Rb3Ba2PuO6 [C2/m] by DFT-HSE06 → theoretical minimum direct energy gap 3.09 eV
Rb2NpSi3O9 [P63/m] by DFT-HSE06 → theoretical minimum direct energy gap 4.00 eV
In2Ga4O9 [P-3c1] by DFT-HSE06 → theoretical minimum direct energy gap 3.78 eV, theoretical energy gap including spin-orbit interaction 3.71 eV
C12H12Cl4CuN2 [P-1] by DFT-HSE06 → theoretical minimum direct energy gap 2.41 eV
Mg3ZnO4 [P63/mmc] by DFT-HSE06 → theoretical minimum direct energy gap 4.62 eV
RbLi(NH2)2 [Pnma] by DFT-HSE06 → theoretical minimum direct energy gap 4.11 eV, theoretical energy gap including spin-orbit interaction 4.11 eV
Sr2FeO3 [Immm] by DFT-HSE06 → theoretical minimum direct energy gap 2.78 eV
Li3Mg2OsO6 [C2/m] by DFT-HSE06 → theoretical minimum direct energy gap 2.87 eV
K3Nb3Si2O13 [P-62c] by DFT-HSE06 → theoretical minimum direct energy gap 3.71 eV, theoretical energy gap including spin-orbit interaction 3.70 eV
PmS2 [P21/c] by DFT-HSE06 (remark: 4f levels left out) → theoretical minimum direct energy gap 1.75 eV
Zn5TeSe4 [R3m] by DFT-HSE06 → theoretical minimum direct energy gap 1.45 eV, theoretical energy gap including spin-orbit interaction 1.15 eV, theoretical lowest direct bandgap including spin-orbit interaction 1.15 eV
SmP3O9 [C2221] by DFT-HSE06 (remark: 4f levels left out) → theoretical minimum direct energy gap 7.53 eV
cesium metavanadate (CsVO3) [Pbcm] by r2SCANh → theoretical minimum direct energy gap 4.47 eV
CsKCoCl4 [P21/m] by DFT-HSE06 → theoretical minimum direct energy gap 4.67 eV
C10H20Cl3NbO2 [P-1] by DFT-HSE06 → theoretical minimum direct energy gap 3.38 eV, theoretical energy gap including spin-orbit interaction 3.38 eV
Ag4BeF6 [Cc] by DFT-r2SCAN → theoretical minimum direct energy gap 1.07 eV